First-principles data

r2SCAN meta-GGA gives Ba3Pb2(BO3)3Cl (C2221) an average Ba Bader charge of 1.64 e, an average Pb Bader charge of 1.37 e, an average B Bader charge of 2.39 e, an average O Bader charge of -1.56 e and an average Cl Bader charge of -0.79 e.
r2SCAN meta-GGA predicts that cubic PdTi₃N (Pm-3m) has an average Ti Bader charge of 1.44 e, an average Pd Bader charge of -2.27 e and an average N Bader charge of -2.04 e.
r2SCAN+rVV10 gives orthorhombic Ba₂Ge₂Te₅ (Pna2₁) an average Ba Bader charge of 1.41 e, an average Ge Bader charge of 0.34 e and an average Te Bader charge of -0.70 e.
r2SCAN meta-GGA predicts that orthorhombic In₅Pd₃Ca (Cmcm) has an average Ca Bader charge of 1.50 e, an average Pd Bader charge of -0.97 e and an average In Bader charge of 0.28 e.
r2SCAN+rVV10 gives orthorhombic HgGdRbSe₃ (Cmcm) an average Rb Bader charge of 0.82 e, an average Gd Bader charge of 1.87 e, an average Hg Bader charge of 0.22 e and an average Se Bader charge of -0.97 e.
r2SCAN meta-GGA predicts that hexagonal Mn₆MgAs₄ (P-6m2) has an average Mg Bader charge of 1.62 e, an average Mn Bader charge of 0.68 e and an average As Bader charge of -1.43 e.
r2SCAN meta-GGA predicts that LiCuF5 (C2/c) has an average Li Bader charge of 0.92 e, an average Cu Bader charge of 1.85 e and an average F Bader charge of -0.55 e.
r2SCAN+rVV10 gives monoclinic AuRb₆Br₃Cl₂ (C2/m) an average Rb Bader charge of 0.83 e, an average Au Bader charge of -0.78 e, an average Br Bader charge of -0.83 e and an average Cl Bader charge of -0.86 e.
r2SCAN+rVV10 predicts that monoclinic GdO₂H₂I (P2₁/m) has an average Gd Bader charge of 2.19 e, an average O Bader charge of -1.32 e, an average H Bader charge of 0.57 e and an average I Bader charge of -0.68 e.
r2SCAN+rVV10 predicts that monoclinic Y₂CeLi₃Te₆ (C2/m) has an average Li Bader charge of 0.91 e, an average Ce Bader charge of 1.69 e, an average Y Bader charge of 1.87 e and an average Te Bader charge of -1.36 e.
r2SCAN meta-GGA gives monoclinic Ag₂YLa₂ (P2₁/m) an average La Bader charge of 0.64 e, an average Y Bader charge of 1.38 e and an average Ag Bader charge of -1.33 e.
r2SCAN meta-GGA gives RbCd(CO3)F (P-6c2) an average Rb Bader charge of 0.90 e, an average Cd Bader charge of 1.41 e, an average C Bader charge of 2.35 e, an average O Bader charge of -1.28 e and an average F Bader charge of -0.81 e.
r2SCAN meta-GGA gives hexagonal Ru₂ErBa₃O₉ (P6₃/mmc) an average Ba Bader charge of 1.61 e, an average Er Bader charge of 2.15 e, an average Ru Bader charge of 1.94 e and an average O Bader charge of -1.21 e.
r2SCAN+U+rVV10 predicts that KCuPuCl6 (P-1) has an average K Bader charge of 0.87 e, an average Cu Bader charge of 0.83 e, an average Pu Bader charge of 2.22 e and an average Cl Bader charge of -0.65 e.
r2SCAN meta-GGA gives BeZnGe2As4 (I-4) an average Be Bader charge of 1.57 e, an average Zn Bader charge of 0.56 e, an average Ge Bader charge of 0.52 e and an average As Bader charge of -0.79 e.
r2SCAN+rVV10 predicts that orthorhombic InBa₃As₃ (Pnma) has an average Ba Bader charge of 1.31 e, an average In Bader charge of 0.56 e and an average As Bader charge of -1.49 e.
r2SCAN+rVV10 gives monoclinic C₁₄H₁₉NO₃ (Cc) an average C Bader charge of 0.25 e, an average H Bader charge of 0.08 e, an average O Bader charge of -1.22 e and an average N Bader charge of -1.30 e.
r2SCAN meta-GGA predicts that beta-PaH₃ (Pm-3n) has an average Pa Bader charge of 1.85 e and an average H Bader charge of -0.62 e.
r2SCAN+rVV10 gives monoclinic C₁₀H₁₇NO₆ (P2₁) an average C Bader charge of 0.54 e, an average H Bader charge of 0.17 e, an average O Bader charge of -1.18 e and an average N Bader charge of -1.32 e.
r2SCAN meta-GGA gives cubic ReDyBa₂O₆ (Fm-3m) an average Ba Bader charge of 1.58 e, an average Dy Bader charge of 2.12 e, an average Re Bader charge of 2.57 e and an average O Bader charge of -1.31 e.
r2SCAN+U gives trigonal GaAu₂NiO₄ (P-3m1) an average Ni Bader charge of 1.40 e, an average Au Bader charge of 0.52 e, an average Ga Bader charge of 1.99 e and an average O Bader charge of -1.11 e.
r2SCAN meta-GGA predicts that monoclinic RhCo₂Te₆ (C2/m) has an average Co Bader charge of 0.14 e, an average Rh Bader charge of -0.19 e and an average Te Bader charge of -0.01 e.
r2SCAN+rVV10 predicts that monoclinic WBa₄N₄I₂ (P2₁) has an average Ba Bader charge of 1.44 e, an average W Bader charge of 2.25 e, an average N Bader charge of -1.62 e and an average I Bader charge of -0.78 e.
r2SCAN meta-GGA gives monoclinic Ga₃Rh₄Sc₂ (C2/m) an average Sc Bader charge of 1.56 e, an average Rh Bader charge of -0.94 e and an average Ga Bader charge of 0.20 e.
r2SCAN meta-GGA gives Ni2Cu3Zn4 (C2/m) an average Ni Bader charge of -0.25 e, an average Cu Bader charge of -0.10 e and an average Zn Bader charge of 0.20 e.
r2SCAN meta-GGA predicts that monoclinic Cd₃AuLi₈ (Cm) has an average Li Bader charge of 0.85 e, an average Au Bader charge of -2.15 e and an average Cd Bader charge of -1.54 e.
r2SCAN+U predicts that monoclinic CuAgO₂ (C2) has an average Ag Bader charge of 0.90 e, an average Cu Bader charge of 1.12 e and an average O Bader charge of -1.01 e.
r2SCAN+U gives YScCr2O8 (F222) an average Y Bader charge of 2.30 e, an average Sc Bader charge of 2.18 e, an average Cr Bader charge of 2.11 e and an average O Bader charge of -1.09 e.
r2SCAN+rVV10 predicts that triclinic C₁₂H₁₆Br₂O₂ (P-1) has an average C Bader charge of 0.13 e, an average H Bader charge of 0.05 e, an average O Bader charge of -1.17 e and an average Br Bader charge of -0.05 e.
r2SCAN meta-GGA predicts that monoclinic CrLuOS₂ (C2/m) has an average Lu Bader charge of 2.12 e, an average Cr Bader charge of 1.48 e, an average O Bader charge of -1.36 e and an average S Bader charge of -1.11 e.
r2SCAN meta-GGA predicts that Rh7Al3 (C2/m) has an average Rh Bader charge of -0.89 e and an average Al Bader charge of 2.07 e.
r2SCAN+rVV10 predicts that triclinic SnCu₂BaSeS₃ (P1) has an average Ba Bader charge of 1.50 e, an average Cu Bader charge of 0.44 e, an average Sn Bader charge of 1.45 e, an average Se Bader charge of -0.86 e and an average S Bader charge of -0.99 e.